Calculated properties

[r2SCAN meta-GGA] HfAl4C4 [P-3m1]: ħω_p = 1.79 eV, root-mean-square Fermi velocity = 3.35 ×10⁵ m/s, ρ0λ product = 65.0 ×10⁻¹⁶ Ω m², lowest plasma frequency ωp = 0.36 eV, ħω_p (max) = 2.18 eV, resistivity–mean free path product along the best axis = 45.0 ×10⁻¹⁶ Ω m²
[SCAN] BaSrSeTe [R3m]: electron effective mass = 0.39 mₑ
[TPSS] Mg2NiS4 [Cmmm] (remark: doubtful: the gap is so narrow that the bands may be inverted): electron effective mass = 0.41 mₑ
[r2SCAN meta-GGA] BaMg11Au [C2/m]: calculated fundamental gap including spin–orbit effects = 0.00 eV
[r2SCAN meta-GGA] CaEuU2O8 [R-3m]: magnetic moment at the Eu site = 6.26 Bohr magnetons, magnetic moment at the U site = 0.30 Bohr magnetons
[r2SCAN meta-GGA] Mg2Zn5 [Ibam]: density of states at the Fermi level = 0.25 per eV per atom
[r2SCAN meta-GGA] YAgSeS [P2_1]: bulk elastic modulus = 65 GPa
[r2SCAN+rVV10 with HSE06 band edges] tetragonal BaSe3(100)/orthorhombic Sr2SnS4(100): valence-band edge of BaSe3 above that of Sr2SnS4 = 0.76 eV, conduction-band edge of BaSe3 above that of Sr2SnS4 = -0.96 eV
[r2SCAN+rVV10 and r2SCAN] Ag2MgGeTe4 [I-42m]: orientationally averaged clamped-ion permittivity = 10.22
[DFT (PBEsol)] Ca8Pd7Ag (321) surface [Pm-3m]: E_surf = 0.82 J m⁻²
[MACE-MPA-0 (machine-learned potential)] Mg2TiAl [P4/mmm]: V/N = 18.5 A^3/atom
[r2SCAN meta-GGA] SnGeO4 [Cmmm], at 300 K: κL,a = 35 W/(m K), lattice thermal conductivity along the b axis = 27 W/(m K), κph ∥ c = 39 W/(m K)
[r2SCAN+rVV10] SrAgBi [P6_3/mmc]: average Bader charge of Sr = 1.42 e, average Bader charge of Ag = -0.41 e, average Bader charge of Bi = -1.02 e
[r2SCAN meta-GGA] Ti4In3 [P6_3/m]: Ti 3d PDOS at EF (states/eV/Ti atom) = 0.64, In 5s PDOS at EF (states/eV/In atom) = 0.010, In 5p PDOS at EF (states/eV/In atom) = 0.13
[r2SCAN meta-GGA] CaAl2As2 [R-3m]: heat of formation = -0.82 eV/atom
[r2SCAN with spin–orbit coupling] CrTaO4 [C2/m]: μ_orb of Cr (spins ∥ b) = -0.037 Bohr magnetons
[DFT (PBEsol)] BaCaAuAg [Amm2] (remark: without LO-TO splitting): highest-frequency Γ mode without LO–TO splitting = 151 cm⁻¹
[HSE06 hybrid DFT] CdZn4Se5 (001) surface [I-4m2], outermost layer half a plane of Zn, subsurface Se, Zn, Se, Zn, Se and Zn, from the bulk band edges: valence band maximum below the vacuum level = 5.97 eV
[r2SCAN+rVV10] AgCd5Cl12 [C2/m]: Vzz at the Ag nucleus = -12.6 ×10²¹ V/m², silver electric field gradient (EFG) asymmetry parameter = 0.14
[r2SCAN meta-GGA] Rh5Al6 [Immm], (011) surface, ending in Al over Rh and Al: outward shift δz of outer Al atoms with respect to mid-slab = -0.13 angstrom
[r2SCAN meta-GGA] BaSiB2Se6 [P1], neutral missing selenium atom, 1a site (0.13, 0.32, 0.55), Se-rich conditions: formation energy before geometry optimization = 3.06 eV, ΔM_tot = 0.0 Bohr magnetons
[r2SCAN meta-GGA] Zr5Bi2 [C2/c]: smallest zirconium–zirconium separation d_min = 3.05 angstrom, minimum Zr–Bi interatomic distance = 3.09 angstrom
[r2SCAN+rVV10] Sr2CdUS5 [Cmc2_1]: net magnetization = 0.22 μB per atom
[r2SCAN meta-GGA] CaCo5Ge3 [Cmcm]: V/N = 14.7 A^3/atom